With r2SCAN with HSE06 band edges, we obtain for Ni on Hf's site in orthorhombic-I HfO2 (Pbca) (remark: further charges may be stable) an E(0/−) - E_VBM of 1.35 eV, an E_CBM - E(0/−) of 4.62 eV, an E(−/2−) - E_VBM of 1.84 eV and an E_CBM - E(−/2−) of 4.13 eV.
With HSE06 hybrid DFT, we obtain for H(i) in O15Pd5Sr6 (No. 5) an E(+/0) - E_VBM of 1.52 eV, an E_CBM - E(+/0) of 1.02 eV, an E(0/−) - E_VBM of 2.02 eV and an E_CBM - E(0/−) of 0.53 eV.
With r2SCAN with HSE06 band edges, we obtain for N(S) in CdCu2GeS2Te2 (No. 5) an E(0/−) - E_VBM of 0.04 eV and an E_CBM - E(0/−) of 1.01 eV.
Calculations on Al on Ti's site in ZnTi(BO3)2 (P21/c) with HSE06 hybrid DFT (remark: further charges may be stable) yield an E(0/−) - E_VBM of 0.80 eV and an E_CBM - E(0/−) of 3.59 eV.
With HSE06 hybrid DFT, we obtain for W on Sb's site in ZnSb2O6 (P42/mnm) (remark: further charges may be stable) an E(+/0) - E_VBM of 2.73 eV and an E_CBM - E(+/0) of 0.04 eV.
With r2SCAN with HSE06 band edges, we obtain for Mg on Nd's site in NdMoO4Br (P-1) (site 2i at 0.14 0.13 0.73) (remark: further charges may be stable; 4f levels left out) an E(0/−) - E_VBM of 1.50 eV and an E_CBM - E(0/−) of 1.57 eV.
Calculations on F on O's site next to a vacancy of Si in ZrSiO4 (I41/amd) with r2SCAN meta-GGA (remark: F_O–v_Si(+1) can rearrange into a lower defect; the host may rearrange around F_O–v_Si(+1); F_O–v_Si can rearrange into a lower defect) yield an E(+/0) - E_VBM of 1.05 eV.
Calculations on interstitial Cd in Cd4ZnTe5 (R3m) with HSE06 hybrid DFT yield an E(2+/+) - E_VBM of 1.24 eV, an E_CBM - E(2+/+) of 0.33 eV, an E(+/0) - E_VBM of 1.33 eV and an E_CBM - E(+/0) of 0.24 eV.
Calculations on Al(Mg) in Mg2S3Sr (No. 164) with DD-RSH-CAM (remark: further charges may be stable) yield an E(+/0) - E_VBM of 3.60 eV, an E_CBM - E(+/0) of 0.59 eV, an E(0/−) - E_VBM of 3.63 eV and an E_CBM - E(0/−) of 0.56 eV.
With r2SCAN with HSE06 band edges, we obtain for Ge(i) in CaGe4O9 (No. 5) an E(4+/2+) - E_VBM of 1.53 eV, an E_CBM - E(4+/2+) of 3.64 eV, an E(2+/+) - E_VBM of 4.12 eV and an E_CBM - E(2+/+) of 1.04 eV.
Calculations on Sb on Ge's site in Ge(TeO3)2 (P21/c) with r2SCAN with HSE06 band edges yield an E(+/−) - E_VBM of 3.97 eV and an E_CBM - E(+/−) of 1.41 eV.
With HSE06 hybrid DFT, we obtain for O(Sb) in Al4CdSSb4 (No. 160) (site 3a: 0 0 0.95) an E(+/−) - E_VBM of 0.63 eV and an E_CBM - E(+/−) of 0.71 eV.